According to r²SCAN, Sr6CuAg2 (C2/m, monoclinic) has an energy above hull (E_hull) of 47 meV atom⁻¹, a cohesive energy (E_coh) of 2.37 eV atom⁻¹, a density of states at the Fermi level of 0.68 per eV per atom, a Sommerfeld parameter γ from the bare DOS at E_F of 14.49 mJ/(mol K²) and a mass per unit volume of 3.76 g cm⁻³.

According to r2SCAN+rVV10, Y4GaTe3 (P2/c, monoclinic) has an energy above hull (E_hull) of 0.0 meV atom⁻¹, a cohesive energy (E_coh) of 4.92 eV atom⁻¹, a density of states at the Fermi level of 0.30 per eV per atom, a Sommerfeld parameter γ from the bare DOS at E_F of 5.68 mJ/(mol K²), a mass per unit volume of 5.89 g cm⁻³ and a ΔH_f (incl. SOC) of -1.422 eV atom⁻¹.